First-principles data

Compound  Symmetry  System  Method  Result
Cu2ZnGeS3Se  I-42m  random alloy  r2SCAN  average nearest-neighbor distance d(Cu–S) 2.28 Å; average nearest-neighbor distance d(Cu–Se) 2.40 Å; average nearest-neighbor distance d(Zn–S) 2.36 Å; average nearest-neighbor distance d(Zn–Se) 2.45 Å; average nearest-neighbor distance d(Ge–S) 2.27 Å; average nearest-neighbor distance d(Ge–Se) 2.38 Å
Ti$_{0.25}$Mg$_{0.75}$B$_2$  P6/mmm, no. 191  randomly substituted solid solution  r2SCAN  average nearest-neighbor distance d(Ti–B) 2.43 Å; average nearest-neighbor distance d(Mg–B) 2.47 Å